Calculated properties

CrS<sub>2</sub> [#160] was studied in r2SCAN+rVV10, where its net magnetic moment equals 0.00 μB/formula unit. NaIn4 [I4/mmm] was studied in r²SCAN, where its net magnetic moment equals 0.00 μB/formula unit. Within r²SCAN, NbFe<sub>5</sub>Al<sub>4</sub> [#123] is found to have a net magnetic moment of 0.00 μB/formula unit. Cs<sub>2</sub>Rb<sub>3</sub>IrO<sub>6</sub> [#12] was studied in r²SCAN, where its net magnetic moment equals 2.00 μB/formula unit. Within r2SCAN+U+rVV10, BiFe<sub>3</sub>O<sub>6</sub> [#7] is found to have a net magnetic moment of 0.00 μB/formula unit. Zr6PdZn [Pm-3] was studied in r²SCAN, where its net magnetic moment equals 0.69 μB/formula unit. Within r²SCAN, BaNiAlSi<sub>2</sub> [#131] is found to have a net magnetic moment of 0.00 μB/formula unit. BiCrI<sub>6</sub> [#5] was studied in LDA (VWN), where its net magnetic moment equals 3.00 μB/formula unit. NiCuSi<sub>4</sub> [#123] was studied in r²SCAN, where its net magnetic moment equals 0.00 μB/formula unit. Mg2PtSi [P63/mmc] was studied in r²SCAN, where its net magnetic moment equals 0.00 μB/formula unit. Ag<sub>8</sub>Zn<sub>15</sub>Ga<sub>8</sub>SnS<sub>32</sub> [#82] was studied in r2SCANh, where its net magnetic moment equals 0.00 μB/formula unit. Within r²SCAN, La<sub>3</sub>Bi<sub>2</sub>Se [#164] is found to have a net magnetic moment of 0.00 μB/formula unit. Tl<sub>3</sub>TaO<sub>4</sub> [#173] was studied in HSE, where its net magnetic moment equals 0.00 μB/formula unit. Within r²SCAN, Ti4NiC2 [I4/mmm] is found to have a net magnetic moment of 0.00 μB/formula unit. TiV<sub>7</sub>O<sub>12</sub> [#1] was studied in r²SCAN, where its net magnetic moment equals 0.00 μB/formula unit. WCo<sub>5</sub>Pt<sub>6</sub> [#65] was studied in r²SCAN, where its net magnetic moment equals 3.03 μB/formula unit. Within r²SCAN, Cs<sub>4</sub>NaLiCo<sub>2</sub>F<sub>12</sub> [#160] (remark: another spin order may be lower) is found to have a net magnetic moment of 8.0 μB/formula unit. InGe2 [P-3m1] was studied in r²SCAN, where its net magnetic moment equals 0.00 μB/formula unit. Y<sub>2</sub>FeIr<sub>4</sub>B<sub>4</sub> [#69] was studied in r²SCAN, where its net magnetic moment equals 0.00 μB/formula unit. La<sub>2</sub>FeSiO<sub>6</sub> [#123] was studied in GGA-PBE (remark: another spin order may be lower), where its net magnetic moment equals 2.74 μB/formula unit. SrBeSi<sub>5</sub> [#36] was studied in r²SCAN, where its net magnetic moment equals 0.00 μB/formula unit. Within GGA-PBE, Cs<sub>2</sub>SrCaBi<sub>2</sub> [#49] is found to have a net magnetic moment of 0.00 μB/formula unit. Co<sub>3</sub>Mn [#187] was studied in r2SCAN+rVV10, where its net magnetic moment equals 8.76 μB/formula unit. SiO<sub>2</sub> [#155] was studied in r2SCAN0, where its net magnetic moment equals 0.00 μB/formula unit.